[DFT (r2SCAN)] La3Pd4Sn7 [C2/m, No. 12]: elastic constant C46 = 3.8 GPa
[r²SCAN+rVV10] Rb2UTe3 [C2/m, No. 12]: largest sphere-integrated spin magnetic moment = 2.18 μB
[r²SCAN+U] Ti3NbO8 [P2/m, No. 10]: average volume per atom = 10.8 Å^3/atom
[HISS] Lu6IrO12 [R-3]: magnetization M = 0.16 μB/atom
[r²SCAN+rVV10 with HSE06 band edges] Pna21 CdP2(100) on P-43m Cu3TaTe4(100): valence-band offset (CdP2 minus Cu3TaTe4) = 0.11 eV, conduction-band offset (CdP2 minus Cu3TaTe4) = 0.59 eV
[DFT (PBEsol)] (010)-oriented Co5CuAl6 surface [Cmmm, No. 65], 18.2 Å slab: theoretical E_gap = 0.00 eV
[hybrid DFT (HSE06)] Na2LiTaS4 [P-42m, No. 111]: theoretical direct band gap = 4.333 eV
[DFT (r2SCAN)] ZrTi2N [Cmmm, No. 65]: average volume per atom = 15.2 Å^3/atom
[GFN1-xTB (tight binding)] In4NPAs2 [R3m] (remark: without LO-TO splitting): highest Γ-point phonon frequency = 440 cm-1
[DFT (r2SCAN)] Ta2O5 [C2/m], Ta 4f core level, reference: tantalum, in space group 229: binding energy with respect to the top of the valence band = 24.01 eV, XPS chemical shift = 2.41 eV, core-level shift excluding final-state screening = 0.54 eV, final-state screening contribution to the chemical shift = 1.86 eV
[hybrid DFT (HSE06)] CsSnF3 [Pnma], (010) surface, 6.8 Å film: theoretical E_gap = 3.60 eV
[HSE03] Nb4SiBi2, (100)-oriented film, ~10 Å thick, indexed on the ordered crystal's axes, outermost Nb replaced by V: theoretical E_gap = 0.00 eV
[r²SCAN+rVV10 shifted to the HSE06 gap] NH4(HBr)Br [Imm2]: refractive index along the a axis at 589 nm = 1.60, refractive index along the b axis at 589 nm = 1.60, n (E ∥ c, λ = 589 nm) = 1.86
[r²SCAN+rVV10 with HSE06 band edges] NbSe2Cl2 [P-1], Cl vacancy, site 2i at 0.42 0.85 0.22: number of singly occupied orbitals in the +1 charge state = 0.00, number of singly occupied orbitals in the 0 charge state = 1, number of singly occupied orbitals in the -1 charge state = 0.00
[DFT (r2SCAN)] Ba2CaUO6 [P21/c, No. 14], T = 300 K: κ_L along a = 1.6 W/(m·K), lattice contribution to the b-axis thermal conductivity = 1.6 W/(m·K), lattice part of the thermal conductivity along c = 1.4 W/(m·K)
[HSE12] (11-20)-oriented CoCuSnBi surface [P3m1, No. 156], 6.1 Å slab: vacuum work function = 4.34 eV
[DFT (r2SCAN)] La2MgGa7 [P-4m2, No. 115]: electric field gradient V_zz at La = 5.39 ×10²¹ V/m², La quadrupolar asymmetry parameter η_Q = 0.66, magnitude of C_Q(La) = 26.9 MHz, La NQR frequency ν_NQR (highest line) = 5.49 MHz, electric field gradient V_zz at Mg = -1.49 ×10²¹ V/m², Mg quadrupolar asymmetry parameter η_Q = 0.00
[hybrid DFT (HSE06)] Cd4SiS6 [Cc, No. 9]: heat of formation = -0.77 eV atom⁻¹
[DFT (r2SCAN)] Sc2MnPd [P4/mmm, No. 123]: volume scaling exponent of the magnetic moment = 0.55, bulk modulus B = 83.6 GPa
[DFT (r2SCAN)] HfCoAl3 [Pnma, No. 62]: mean Bader charge on hafnium atoms = 1.24 e, mean Bader charge on cobalt atoms = -4.36 e, mean Bader charge on aluminum atoms = 1.04 e
[DFT (r2SCAN)] LaMnFeC2 [I-4m2, No. 119]: intraband plasma frequency = 3.65 eV, rms electron group velocity at E_F = 4.11 ×10⁵ m/s, ρ_0λ product = 16.4 ×10⁻¹⁶ Ω m², minimum plasma frequency = 2.67 eV, max. plasma freq. = 4.05 eV, ρλ along the most favorable axis = 13.4 ×10⁻¹⁶ Ω m²
[r²SCAN+rVV10] NaTl2CuTe2 [Ibam, No. 72]: energy above the convex hull = 72 meV per atom, atomization energy per atom = 2.89 eV atom⁻¹, theoretical density = 7.23 g cm⁻³, ΔH_f (incl. SOC) = -0.358 eV atom⁻¹
[r²SCAN+U] PbCu4(SeO3)4Br2 [C2/c, No. 15]: average volume per atom = 16.3 Å^3/atom
[r²SCAN+rVV10] Rb4Ag2SbP [Amm2]: elastic constant C44 = 3.5 GPa, elastic constant C55 = 18.3 GPa, elastic constant C66 = 5.8 GPa